Calculated properties

Within DFT (PBEsol), Al5P2AsBi2 [C2] is found to have a volume of the unit cell of 497.1 Å³ and a number of formula units Z of 2. Within SevenNet-0 (machine-learned potential), intermetallic RuNi3Co3Al [R3m] is found to have a volume of the unit cell (hexagonal axes) of 272.8 Å³ and a number of atoms in the cell of 24. lithium gold germanide (LiAuGe) [F-43m] was studied in DFT (r2SCAN), where its volume of the unit cell equals 217.2 Å³ and its number of atoms in the cell equals 12. Within Stillinger-Weber (force field), Cd5S2SeTe2 [R3m] is found to have a volume of the unit cell (hexagonal axes) of 864.7 Å³, a number of atoms in the cell of 30 and a volume per atom of 28.82 Å³. CdCu2GeTeSe3 [Cm] was studied in DFT (r2SCAN), where its volume of the unit cell equals 390.7 Å³, its number of atoms in the cell equals 16 and its volume per atom equals 24.42 Å³. Within rev-vdW-DF2, zinc tin sulfide (ZnSnS2) [P-6m2] is found to have a volume of the unit cell of 220.5 Å³, a number of formula units Z of 2 and a volume per atom of 27.56 Å³. ZrTiO4 [C2/m] was studied in DFT (r2SCAN), where its volume of the unit cell equals 311.9 Å³ and its number of atoms in the cell equals 24. Within r²SCAN+rVV10, cubic Na3PSe4 is found to have a volume of the unit cell (Z = 2) of 380.0 Å³. lithium palladium hydride (Li2PdH4) [I4/mmm] was studied in r²SCAN+rVV10, where its volume of the unit cell equals 129.1 Å³, its number of atoms in the cell equals 14 and its volume per atom equals 9.220 Å³. ScIn(BO3)2 [R-3] was studied in DFT (r2SCAN), where its volume of the unit cell (hexagonal axes) equals 307.5 Å³ and its number of formula units Z equals 3. Within DFT (PBEsol), barium palladium sulfide (BaPdS2) [Cmcm] is found to have a volume of the unit cell (16 atoms) of 395.2 Å³. Within DFT (r2SCAN), molybdenum iron phosphide (MoFeP) [P-62m] is found to have a volume of the unit cell of 109.8 Å³ and a number of atoms in the cell of 9.